When Ag_Cd in monoclinic ZnCdMg4S6 [P2/m] (1 in 4) is calculated with r2SCAN+rVV10, the net μ_spin per cell is 0.990 Bohr magnetons and the maximum atom-resolved spin moment is 0.243 Bohr magnetons.

We ran optPBE-vdW on RaSrSTe [R3m] and found that its average volume per atom is 37.1 Å3/atom.